Calculated properties

orthorhombic cerium silicide CeSi [No. 63] was studied in r2SCAN meta-GGA, where its unit cell volume (Z = 4) equals 195.9 Å³.
Within vdW-DF2, cubic iridium germanide IrGe2 [No. 225] is found to have a conventional cell volume (Z = 4) of 236.4 Å³.
Within r2SCAN meta-GGA, trigonal intermetallic Au3Ga4Al2 [No. 164] is found to have a unit cell volume of 165.4 Å³ and a number of formula units Z of 1.
Within GGA-PBE, In5AlPSb5 [P1] is found to have a cell volume V (12 atoms) of 405.7 Å³ and a volume per atom of 33.81 Å³.
tetragonal IrCaSi2P [No. 107] was studied in GGA-PBEsol, where its unit cell volume equals 167.5 Å³ and its number of formula units Z equals 2.
Within r2SCAN+U, monoclinic magnesium titanium oxide MgTiO3 [No. 12] is found to have a cell volume of 216.6 Å³ and a number of atoms in the cell of 20.
hexagonal TiMoS2Se2 [No. 187] was studied in rev-vdW-DF2, where its cell volume V (Z = 1) equals 117.8 Å³ and its volume per atom equals 19.64 Å³.
Within r2SCAN+rVV10, tetragonal magnesium phosphide Mg3P2 [No. 137] is found to have a cell volume V of 865.6 Å³, a number of atoms in the cell of 40 and a volume per atom of 21.64 Å³.
Within r2SCAN meta-GGA, Mg5Pd6In [Immm] is found to have a cell volume V (24 atoms) of 384.2 Å³.
Ag2InSbSe4 [Aem2] was studied in HSE06 hybrid DFT, where its cell volume (Z = 4) equals 923.7 Å³.
tetragonal scandium iridium germanide Sc5Ir4Ge10 [No. 127] was studied in r2SCAN meta-GGA, where its conventional cell volume equals 673.4 Å³ and its number of atoms in the cell equals 38.
Within GGA-PBE, rhombohedral titanium niobium nitride Ti4NbN5 [No. 166] is found to have a unit cell volume (hexagonal axes, Z = 3) of 297.0 Å³.
trigonal thallium cadmium indium bromide TlCdInBr6 [No. 149] was studied in DFT-LDA (remark: doubtful: it relaxed to a cell whose proportions differ from the given one's by over 8%), where its cell volume V equals 274.2 Å³ and its number of formula units Z equals 1.
orthorhombic Sn4S3Se [No. 38] was studied in r2SCAN+rVV10, where its unit cell volume equals 393.9 Å³ and its number of atoms in the cell equals 16.
orthorhombic intermetallic Cr2PdPt5 [No. 55] was studied in r2SCAN meta-GGA, where its conventional cell volume equals 237.8 Å³ and its number of formula units Z equals 2.
triclinic MnSb2F12 [No. 2] was studied in r2SCAN+U+rVV10, where its unit cell volume (Z = 1) equals 199.5 Å³.